- orthorhombic zinc silicon nitride (No. 33): r2SCAN fixed-lattice dE_CBM/dT at 300 K -0.18 meV/K, ZPR_c at fixed lattice constants -139 meV, CB edge energy shift ΔEc at 300 K excluding lattice expansion -166 meV
- potassium tetrabromopalladate (No. 123): r2SCAN fixed-lattice dE_CBM/dT at 300 K -0.55 meV/K, ZPR_c at fixed lattice constants -84 meV, CB edge energy shift ΔEc at 300 K excluding lattice expansion -206 meV
- wurtzite zinc(II) selenide: r2SCAN valence band edge slope dE_v/dT at 300 K with fixed lattice parameters 0.17 meV/K, shift of the valence band top due to zero-point vibrations in a fixed cell 34 meV, fixed-lattice ΔE_VBM(300 K) 71 meV
- Sr₂ZrO₄ (No. 55): r2SCAN fixed-lattice dE_CBM/dT at 300 K -0.27 meV/K, ZPR_c at fixed lattice constants -203 meV, CB edge energy shift ΔEc at 300 K excluding lattice expansion -240 meV
- PtGeSe (No. 29): r2SCAN fixed-lattice dE_CBM/dT at 300 K -0.09 meV/K, ZPR_c at fixed lattice constants -13 meV, CB edge energy shift ΔEc at 300 K excluding lattice expansion -33 meV
- LiTa₃O₈ (No. 15): r2SCAN fixed-lattice dE_CBM/dT at 300 K -0.12 meV/K, ZPR_c at fixed lattice constants -216 meV, CB edge energy shift ΔEc at 300 K excluding lattice expansion -231 meV
- Ga3AlP4 (P-43m): r2SCAN fixed-lattice dE_CBM/dT at 300 K -0.17 meV/K, ZPR_c at fixed lattice constants -38 meV, CB edge energy shift ΔEc at 300 K excluding lattice expansion -71 meV
- cubic magnesium germanide: r2SCAN valence band edge slope dE_v/dT at 300 K with fixed lattice parameters 0.04 meV/K, shift of the valence band top due to zero-point vibrations in a fixed cell 12 meV, fixed-lattice ΔE_VBM(300 K) 20 meV